As4S3 [Pnma, No. 62] by HSE06+D3 → unit-cell volume (Z = 4) 670.9 Å³
BaAg2Al4 [Cmmm, No. 65] by r2SCAN → unit cell volume 300.6 Å³, number of formula units Z 2
InBNP [Pmc21, No. 26] by MACE-MPA-0 (machine-learned potential) → unit-cell volume 115.6 Å³, number of atoms in the cell 8
Zr2PtAg [P4/mmm, No. 123] by EAM (force field) (remark: doubtful: it relaxed to a cell whose proportions differ from the given one's by over 8%) → unit cell volume (Z = 1) 80.35 Å³
CHKN2 [P212121, No. 19] by r²SCAN+rVV10 → unit cell volume 556.0 Å³, number of atoms in the cell 40, volume per atom 13.90 Å³
LiSrAl3N4 [P-1, No. 2] by r2SCAN → unit cell volume (Z = 4) 413.3 Å³
MgSc2Fe [P4/mmm, No. 123] by HSE12s → conventional cell volume 77.61 Å³, number of formula units Z 1
ZnMn3O10 [P-1] by r²SCAN+U+rVV10 → unit cell volume (Z = 2) 354.2 Å³
Pb2NiF6 [P-3m1, No. 164] by HSE06 → cell volume V (Z = 1) 121.0 Å³
SrW2O6 [C2/m, No. 12] by r²SCAN+rVV10 → unit cell volume (18 atoms) 249.1 Å³, volume per atom 13.84 Å³
C6H8N2O2 [P21/c, No. 14] by r²SCAN+D3(BJ) → cell volume (36 atoms) 303.0 Å³
SrSn2O3 [Ibca, No. 73] by HSE06 → cell volume V (Z = 8) 1003 Å³
Be3InPBi2 [P-6m2, No. 187] by PBE → cell volume 155.5 Å³, number of formula units Z 1
TaNSe [C2/m, No. 12] by HSE06 → unit cell volume (24 atoms) 499.3 Å³, volume per atom 20.81 Å³
GdPt2Cu3 [R3m] by r²SCAN+rVV10 → unit-cell volume (hexagonal axes) 273.1 Å³, number of atoms in the cell 18, volume per atom 15.17 Å³
MnCo5Zn2 [I4/mmm, No. 139] by PBEsol → unit-cell volume (Z = 2) 177.9 Å³, volume per atom 11.12 Å³
Si3GeSn2 [Imm2, No. 44] by PET-MAD-S 1.6 (machine-learned potential) → unit cell volume 301.9 Å³, number of formula units Z 2
TaCoGe [F-43m] by r2SCAN → cell volume (Z = 4) 181.7 Å³
ordered Ta0.5Nb0.5N [Amm2, No. 38] by r2SCAN → unit-cell volume 173.4 Å³, number of atoms in the cell 16
W2MoVO8 [Cmmm, No. 65] by r2SCAN → unit cell volume 264.1 Å³, number of formula units Z 2
Ta3Au [Cmmm] by revTPSS → volume of the conventional unit cell 139.2 Å³, number of atoms in the cell 8, volume per atom 17.40 Å³
BaCrS3 [P63/mmc, No. 194] by SevenNet-l3i5 (machine-learned potential) → volume of the conventional unit cell 222.3 Å³, number of atoms in the cell 10, volume per atom 22.23 Å³
Hf3NiGe3 [C2/m, No. 12] by r2SCAN → cell volume 471.8 Å³, number of formula units Z 4, volume per atom 16.85 Å³
ordered SmMg2.5Cd0.5Ni [Amm2, No. 38] by r2SCAN → unit-cell volume (20 atoms) 439.2 Å³
CuNb13O33 [C2/m] by r2SCAN → unit cell volume 1336 Å³, number of atoms in the cell 94
GeSi3 [P3m1] by Tersoff (force field) → cell volume V 82.56 Å³, number of atoms in the cell 4
antiperovskite Ni3CdN by LDA → volume of the conventional unit cell 53.00 Å³, number of formula units Z 1
CaPb2SnS4 [P2/m, No. 10] by r²SCAN+rVV10 → volume of the conventional unit cell (Z = 1) 199.7 Å³
Tl2Cr2TeS6 [C2/m, No. 12] by r2SCAN → unit-cell volume (22 atoms) 519.4 Å³, volume per atom 23.61 Å³
Cs2TmLuS4 [P-3m1, No. 164] by r²SCAN+rVV10 → cell volume V (8 atoms) 219.4 Å³, volume per atom 27.42 Å³
Ca3AlO4F [I4/mcm] by r²SCAN+D3(BJ)-ATM → unit-cell volume 430.8 Å³, number of formula units Z 4
MgIn2SiSn2 [Ibam, No. 72] by r2SCAN → conventional cell volume (Z = 4) 611.6 Å³